{"formula": "Ca3Pt5Zn6", "sg": "Pmmn", "xc": "r2SCAN", "Pt 5d electron count per atom (filled states)": 9.4, "DOS-weighted average of E − EF over occupied Pt 5d states [eV]": -3.21, "Zn 3d electron count per atom (filled states)": 10, "DOS-weighted average of E − EF over occupied Zn 3d states [eV]": -7.36}
{"formula": "Pt(100) on top of BaSiO3(001)", "xc": "r2SCAN+rVV10", "remark": "this method failed a lab check: work of separation", "separation work [J/m2]": 1.08}
{"formula": "monoclinic BaAg2SnSe2S2", "sg": "No. 5", "xc": "r2SCAN+rVV10 and r2SCAN", "remark": "signs depend on the cell's orientation", "piezoelectric matrix element e34 (stress-charge form) [C/m²]": -0.04, "piezoelectric matrix element e36 (stress-charge form) [C/m²]": 0.11}
{"formula": "MgCoRuSi", "sg": "F-43m", "xc": "r2SCAN", "elastic stiffness constant C11 [GPa]": 317, "elastic stiffness constant C12 [GPa]": 97.4, "elastic stiffness constant C44 [GPa]": 98.3}
{"formula": "cubic ScRuPtIn", "sg": "No. 216", "xc": "r2SCAN", "density of states at the Fermi level with spin-orbit coupling [per eV per atom]": 0.14}
{"formula": "orthorhombic BaAu", "sg": "No. 62", "xc": "r2SCAN", "magnetic moment per atom [μB/atom]": 0.00}
{"formula": "orthorhombic CuMgPtO4", "sg": "No. 74", "xc": "r2SCAN", "E_coh with spin-orbit coupling [eV atom⁻¹]": 4.47}
{"formula": "tetragonal BaAu2InGe", "sg": "No. 129", "xc": "r2SCAN", "Im ε_inter at ħω = 3 eV": 10, "Im ε_inter at ħω = 5 eV": 6.7}
{"formula": "alpha-Bi2Te3", "xc": "r2SCAN", "E_form [eV atom⁻¹]": -0.27, "measured": "formation enthalpy -78.24 kJ/mol (298 K)"}
{"formula": "Mg-Ag-Cu metallic glass (15 at.% Ag and 15 at.% Cu, balance Mg)", "xc": "r2SCAN", "remark": "a learned potential made the glass; not converged", "thermopower at room temperature [uV/K]": -5.3}
{"formula": "tetragonal Ag2HgZrTe4", "sg": "No. 121", "xc": "r2SCAN", "mh* (harmonic average over directions) [m₀]": 0.726}
{"formula": "orthorhombic Ra2In2O5", "sg": "No. 46", "case": "point defect Mg(In), 4b position, fractional coordinates 0.25, 0.56, 0.02", "xc": "r2SCAN with HSE06 band edges", "remark": "further charges may be stable", "zero-phonon transition energy for electron capture by the q = 0 defect [eV]": 1.15, "reorganisation energy λ for electron capture by a centre of charge 0 [eV]": 0.92, "average phonon energy ⟨ħω⟩ for electron trapping at a defect of charge 0 [meV]": 35, "S (Huang–Rhys, lower bound) for e⁻ capture at q = 0": 26.4, "classical barrier height Eb for radiationless electron capture at defect charge 0 [eV]": 0.01}
{"formula": "cubic K4NaMg3F12", "sg": "No. 229", "xc": "r2SCAN", "asymmetry parameter of the electric field gradient at Mg": 0.00, "Mg quadrupolar coupling constant CQ (absolute value) [MHz]": 10.2, "highest pure quadrupole resonance frequency of magnesium [MHz]": 3.06}
{"formula": "cubic Y4PdGa12", "sg": "No. 229", "xc": "r2SCAN", "free-carrier plasma frequency [eV]": 3.54, "vF,rms [×10⁵ m/s]": 6.35, "λ × ρ0 [×10⁻¹⁶ Ω m²]": 27.0}
{"formula": "tetragonal Ba2SnBi2", "sg": "No. 127", "case": "point defect V(Sn)[0], supercell of 30 atoms", "xc": "BEEF-vdW", "average DOS within approximately ±0.4 eV of the Fermi level [states/eV per atom]": 0.458}
{"formula": "orthorhombic MgGaF5", "sg": "No. 20", "case": "point defect Li(Mg), under the most favorable growth conditions for the defect", "xc": "r2SCAN with HSE06 band edges", "remark": "further charges may be stable", "defect formation energy of the 0 charge state for EF at the valence band edge [eV]": 0.85, "defect formation energy of the -1 charge state for EF at the valence band edge [eV]": 3.99}
{"formula": "Cu2MnZrS4", "sg": "I-42m", "xc": "r2SCAN", "Cu–S nearest-neighbor distance [Å]": 2.31, "Mn–S nearest-neighbor distance [Å]": 2.40, "Zr–S nearest-neighbor distance [Å]": 2.43}
{"formula": "orthorhombic CuSnSbS4", "sg": "No. 62", "xc": "r2SCAN+rVV10", "theoretical density [g/cm³]": 4.72, "cohesive energy [eV atom⁻¹]": 3.63}
{"formula": "orthorhombic Hf3Co2Ir", "sg": "No. 65", "xc": "r2SCAN + SOC", "magnetization due to electron spin [T]": 0.31}
{"formula": "monoclinic Na2H2P2O6·6H2O", "sg": "No. 15", "xc": "r2SCAN+rVV10", "energy above the convex hull [meV atom⁻¹]": 22, "cohesive energy [eV atom⁻¹]": 3.99, "theoretical density [g/cm³]": 1.95, "measured": "Na2H2P2O6(H2O)6 (phase not stated): density 1.849 g/cm³ (monoclinic)"}
{"formula": "cubic NbCoNi4", "sg": "No. 216", "xc": "r2SCAN", "density of states at the Fermi energy [per eV per atom]": 0.42}
{"formula": "Nb2FePtSn2", "sg": "I-42d", "case": "-1.5% biaxial strain in the (100) plane", "xc": "HSE06", "calculated minimum direct energy gap [eV]": 1.240, "elastic strain energy [meV atom⁻¹]": 8.334, "average of the two in-plane principal stresses (tension taken as positive) [GPa]": -4.855}
{"formula": "CuSi2P3", "sg": "Cc", "case": "electrons", "xc": "HSE06 + SOC", "Seebeck coefficient at room temperature and a carrier concentration of 1e+18 cm⁻³ [uV/K]": -446, "Seebeck coefficient at room temperature and a carrier concentration of 1e+19 cm⁻³ [uV/K]": -254, "Seebeck coefficient at room temperature and a carrier concentration of 1e+20 cm⁻³ [uV/K]": -112, "Seebeck coefficient at room temperature and a carrier concentration of 1e+21 cm⁻³ [uV/K]": -34}
{"formula": "rhombohedral BC2V6", "sg": "No. 148", "case": "-0.5% (0001) biaxial strain", "xc": "PBEsol+DMFT", "largest paramagnetic-state d-shell local moment at long times [μ_B]": 0.136, "largest equal-time local magnetic moment of any d shell [μ_B]": 1.771, "quasiparticle mass renormalization": 1.183}